Computed values

Q: What does r2SCAN give for AlMn4V3 (space group Pmmm, orthorhombic)?
A: The imaginary part of the interband dielectric function at 0.5 eV is 41, the imaginary part of the interband dielectric function at 0.75 eV is 25, the imaginary part of the interband dielectric function at 1 eV is 18, the imaginary part of the interband dielectric function at 1.25 eV is 19, the imaginary part of the interband dielectric function at 1.5 eV is 21 and the imaginary part of the interband dielectric function at 2 eV is 22.

Task: estimate the r2SCAN+rVV10 result for Pm-3m LaSn3(111) on P63/mmc BN(0001).
Answer: closest atomic contact across the interface 3.70 Å and interface dipole potential 0.591 eV

Task: estimate the rVV10 result for a two-dimensional structure of NbSe6Zr2 (space group C2/m, monoclinic) (2-layer stack).
Answer: cleavage energy 0.40 J m-2

Q: What does MACE-MPA-0 (machine-learned potential) give for RbNa2SbO4 (space group I-42m)?
A: The stiffness matrix element C44 is 19.55 GPa, the Poisson's ratio (Voigt–Reuss–Hill average) is 0.293, the polycrystalline longitudinal sound velocity is 3.949 km s⁻¹, the aggregate shear-wave velocity VS is 2.137 km s⁻¹ and the θD^el is 271.4 K.

Task: estimate the r2SCAN result for BaLaRu2Ge2 (space group P4mm).
Answer: number of electrons in occupied 4d states per Ru atom 7.5, band center ε_4d − EF of occupied Ru states -2.30 eV, number of electrons in occupied 4s states per Ge atom 1.4, band center ε_4s − EF of occupied Ge states -8.93 eV, number of electrons in occupied 4p states per Ge atom 2.9 and band center ε_4p − EF of occupied Ge states -2.96 eV

Task: estimate the r2SCAN result for La3PtIn (space group C2/m).
Answer: shear modulus 13.2 GPa, Young's modulus (Y) 35.5 GPa, ν 0.34, crystal density 7.46 g/cm3, modulus of hydrostatic compression 36.8 GPa and universal anisotropy index A^U 3.1

Q: What does r2SCAN give for ordered Hf0.5Zr0.5Ni5 (space group Pmmm, orthorhombic)?
A: The average Bader volume per Hf atom is 13.5 Å3, the average Bader volume per Zr atom is 13.6 Å3 and the average Bader volume per Ni atom is 12.2 Å3.

Q: What does r2SCAN give for Ca2Pd3Sn (space group R-3m, rhombohedral)?
A: The imaginary part of the interband dielectric function at 0.5 eV is 48, the imaginary part of the interband dielectric function at 0.75 eV is 53, the imaginary part of the interband dielectric function at 1 eV is 59, the imaginary part of the interband dielectric function at 1.25 eV is 31, the imaginary part of the interband dielectric function at 1.5 eV is 20 and the imaginary part of the interband dielectric function at 2 eV is 12.

Task: estimate the LDA result for AsP5Y6 (space group C2/m, monoclinic) (remark: doubtful: it includes the strain energy of another functional's geometry).
Answer: formation energy per atom -1.70 eV/atom

Task: estimate the PET-OMat-S (machine-learned potential) result for Al4MnPd2 (space group R-3m, rhombohedral).
Answer: frequency of the lowest Γ-point optical mode (negative values denote imaginary frequencies) 88.20 cm-1

Task: estimate the r2SCAN result for the complex formed by C on the Si site and C on the Si site (C_{Si}–C_{Si}) in 3C-silicon carbide (space group F-43m, cubic).
Answer: pairing energy (positive means attraction) for C_{Si}^{×} + C_{Si}^{×} -> (C_{Si}–C_{Si})^{×} -0.03 eV

Task: estimate the r2SCAN with spin–orbit coupling result for positive charge carriers (holes) in Cl6Cs2NaSm (space group Fm-3m, cubic).
Answer: largest ratio of power factor to scattering time at 300 K 26 ×10¹⁰ W/(m K² s), largest ratio of power factor to scattering time at 600 K 39 ×10¹⁰ W/(m K² s) and largest ratio of power factor to scattering time at 900 K 43 ×10¹⁰ W/(m K² s)

Q: What does AM05 give for BiGaInP (space group P3m1, trigonal)?
A: The frequency of the lowest Γ-point optical mode (negative values denote imaginary frequencies) is 35.71 cm-1.

Q: What does r2SCAN+rVV10 give for ordered CaSe0.75S0.25 (space group P2/c, monoclinic) (at 300 kelvin)?
A: The lattice thermal conductivity κL of an individual 100 nm crystallite along the a axis is 5.2 W/(m K), the κL along b in a single 100 nm grain is 4.9 W/(m K) and the intragranular κ_lat along the c axis (grain size 100 nm) is 5.4 W/(m K).

Task: estimate the r2SCAN shifted to the HSE06 gap result for BaF6Zn2 (space group P-31m, trigonal).
Answer: E_onset (direct absorption, α = 1/μm) 8.04 eV, computed absorption edge offset above Eg 0.92 eV, E_onset (direct absorption, α = 10/μm) 8.87 eV, direct optical absorption coefficient α at λ = 589 nm 0.00 per μm and ideal solar cell efficiency η (thickness L = 0.5 μm, direct absorption) 0.0 %

Q: What does a dielectric-dependent hybrid with spin–orbit coupling give for the junction between β-Al0.75In0.25GaO3 and β-Al1.25In0.5Ga0.25O3, pseudomorphic on β-Ga2O3(−201) (remark: this method failed a lab check: barrier for holes)?
A: The band offset VBM(β-Al0.75In0.25GaO3) − VBM(β-Al1.25In0.5Ga0.25O3) is -0.068 eV.